Crystal & Space group & Method & Worst-axis resistivity scaling figure of merit ρ_0 × λ [×10⁻¹⁶ Ω m²] \\
\hline
Mg2PdAu4 & I4/mmm & r²SCAN & 19.6 \\
Ga3 La2 Pt1 & Fmmm & r²SCAN & 22.8 \\
Gd2IrAl4Ge2 & I4/mmm & r²SCAN & 122 \\
Pt4 Rh3 Ru2 & C2/m & r²SCAN & 8.25 \\
In1 S2 Zr1 & P3m1 & r2SCAN+rVV10 & 80.8 \\
Cu3Zn2 & C2/m & r²SCAN & 8.50 \\
N3 Sc2 Zr1 & P-3m1 & r²SCAN & 31.0 \\
Au5Zn5Al2 & R-3m & r²SCAN & 18.8 \\